Simulation summary

crystal	space group	theory	result
Na2CrF4	P21/c	PBEsol	unit cell volume 180.1 Å³; number of formula units Z 2
SrMgAu2Ge2	P-3m1	PBEsol	unit cell volume 124.0 Å³; number of formula units Z 1
tetragonal CaFAt	P4/nmm	HSE06+D3	unit cell volume 156.7 Å³; number of formula units Z 2; volume per atom 26.11 Å³
Pb4Cd2Se5Te	P-3m1	r2SCAN	unit cell volume 336.7 Å³; number of formula units Z 1; volume per atom 28.06 Å³
orthorhombic Cr₂F₇	Imma	r²SCAN+U	unit cell volume 481.3 Å³; number of atoms in the cell 36; volume per atom 13.37 Å³
cubic Pd₂TiTl	Fm3̄m	r2SCAN	unit cell volume (16 atoms) 269.3 Å³
triclinic Zn₃NiTe₅	P1	r²SCAN+rVV10	unit cell volume 243.1 Å³; number of atoms in the cell 9
orthorhombic Sn₃O₄	Pbam	PBEsol	unit cell volume 221.3 Å³; number of atoms in the cell 14
cubic Y₄Te₃	I4̄3d	r²SCAN+rVV10	unit cell volume (28 atoms) 751.5 Å³; volume per atom 26.84 Å³
2H-MoSSe	-	rev-vdW-DF2	unit cell volume 114.5 Å³; number of formula units Z 2
monoclinic LiPoO₂Br	P2₁/m	HSE06	unit cell volume 187.7 Å³; number of formula units Z 2; volume per atom 18.77 Å³
trigonal Ca₂Ga₂Se₂S₃	P3̄m1	r²SCAN+rVV10	unit cell volume 216.2 Å³; number of atoms in the cell 9; volume per atom 24.02 Å³
stibnite Sb₂S₃	-	PET-OMat-S+D3(BJ) (machine-learned potential)	unit cell volume 467.5 Å³; number of atoms in the cell 20
Ag2ZnSiTe4	I-42m	r²SCAN+rVV10	unit cell volume 470.7 Å³; number of formula units Z 2; volume per atom 29.42 Å³
monoclinic BaSiSe₃	C2/m	HSE06	unit cell volume (Z = 4) 588.9 Å³; volume per atom 29.45 Å³
β-CuCl	-	SevenNet-l3i5+D3(BJ) (machine-learned potential)	unit cell volume 75.15 Å³; number of atoms in the cell 4